Computed values

Within PET-OMat-S (machine-learned potential), CGeSi₃Sn₅ (Cm) (-1.5% (001) biaxial strain) is found to have a lowest optical phonon frequency at Γ (imaginary shown as negative) of 46.40 cm-1.

Cl₃Gd₂ (C2/m) was studied in r2SCAN+rVV10 shifted to the HSE06 gap, where its static refractive index n(0) equals 2.60, its optical permittivity ε_opt equals 6.77, its real refractive index (589 nm) equals 2.58, its long-wavelength Δn equals 0.201, its birefringence Δn at 589 nm equals 0.443 and its direct-transition absorption onset at α = 1 × 10⁴ cm⁻¹ equals 1.28 eV.

RbLaCdCl6 (P-31c) was studied in r2SCAN+rVV10, where its La NQCC (absolute value) equals 13.9 MHz, its highest-frequency La NQR line equals 2.98 MHz, its electric field gradient V_zz at Cd equals -0.65 ×10²¹ V/m², its η of the EFG at Cd equals 0.00, its electric field gradient V_zz at Cl equals 5.11 ×10²¹ V/m² and its η of the EFG at Cl equals 0.76.

Within DD-RSH-CAM, Se substituting for S (site 1 of 3) in Li2B2S5 (Cmcm) (1 in 30) is found to have a calculated widest band gap in the vicinity of the Fermi level of 4.507 eV and a calculated energy gap between occupied and unoccupied states of 4.507 eV.

Within r2SCAN+rVV10, Cl₂NbO (C2) is found to have an electron effective mass along the b axis of 0.45 m0, an electron effective mass at 5° from the c axis of 1.8 m0 and a conduction-band effective mass 5° off the bc-plane normal of 11 m0.

the junction between In₀.₄₃₇₅Al₀.₅₆₂₅P₀.₁₈₇₅Sb₀.₈₁₂₅ and InAs₀.₅₆₂₅P₀.₁₂₅Sb₀.₃₁₂₅ (substrate: InAs(001)) was studied in HSE06+SOC, where its conduction band lineup (InAs₀.₅₆₂₅P₀.₁₂₅Sb₀.₃₁₂₅ measured from In₀.₄₃₇₅Al₀.₅₆₂₅P₀.₁₈₇₅Sb₀.₈₁₂₅) equals -1.171 eV, its valence band lineup (In₀.₄₃₇₅Al₀.₅₆₂₅P₀.₁₈₇₅Sb₀.₈₁₂₅ measured from InAs₀.₅₆₂₅P₀.₁₂₅Sb₀.₃₁₂₅) equals 0.029 eV and its calculated E_g(In₀.₄₃₇₅Al₀.₅₆₂₅P₀.₁₈₇₅Sb₀.₈₁₂₅) equals 1.213 eV.

Within r2SCAN, Sc2TiO5 (Pnma) is found to have an E_above_hull of 32 meV per atom, an E_coh per atom of 7.00 eV/atom and a ρ_calc of 4.06 g/cm3.

C₁₀H₁₀N₁₂O₂Zn (P2₁/c) was studied in r2SCAN+rVV10 shifted to the HSE06 gap, where its principal refractive index at 589 nm (axis inclined 49° to c) equals 1.53, its RI at 589 nm (along b) equals 1.89 and its refractive index n at 31° from [100] (λ = 589 nm) equals 2.08.

ScAl7 (Fm-3m) was studied in r2SCAN, where its DOS at the Fermi level equals 0.44 per eV per atom.

O₈ScSr₄Ta (Cmmm) was studied in r2SCAN, where its ΔE_f equals -3.34 eV/atom.

F₆Li₂Pt (P4₂/mnm) (at T = 300 K) was studied in r2SCAN, where its κ_ph equals 3.2 W/mK, its lattice thermal conductivity κ_pure of isotopically pure material equals 3.2 W/mK, its κ_ph with boundary scattering for 100 nm grains equals 2.6 W/mK, its lattice thermal diffusivity α_L equals 1.0 mm²/s, its heat capacity at constant volume (C_v) equals 3.08 MJ/(m³ K) and its heat-capacity-weighted relative anharmonic linewidth (% of phonon frequency) equals 4.7.

C40 Si₂Ta (P6₄22) was studied in HSE06, where its ΔE_f equals -0.54 eV/atom. When Si2Ta (P6422) is measured, the formation enthalpy is -28.5 kcal/mol (hexagonal, 298 K).

Within r2SCAN+rVV10 with HSE06 band edges, Te(10-10) [P3₁21] on a CaMnO₃(001) [Pnma] substrate is found to have a valence band lineup (Te measured from CaMnO₃) of 2.30 eV and a conduction band lineup (Te measured from CaMnO₃) of 0.80 eV.

Within r2SCAN, AgGe₂Hf (P4/nmm) is found to have a nearest-neighbour spacing d(Ag–Ag) of 2.72 angstrom, a nearest-neighbour spacing d(Ge–Ge) of 2.72 angstrom, a nearest-neighbour Ag–Ge distance of 2.76 angstrom and a nearest-neighbour Hf–Ge distance of 2.80 angstrom.

Ba2AgBi (Fm-3m) was studied in r2SCAN+rVV10, where its average on-site force constant of Ba equals 44 N/m, its average on-site force constant of Ag equals 15 N/m and its average on-site force constant of Bi equals 56 N/m.

Within r2SCAN+rVV10, RhGeTe3 (R-3) (at 600 K) is found to have a wavenumber below which modes carry 50% of the heat in a polycrystal with 100 nm grains of 40 cm-1 and a wavenumber below which modes carry 90% of the heat in a polycrystal with 100 nm grains of 79 cm-1.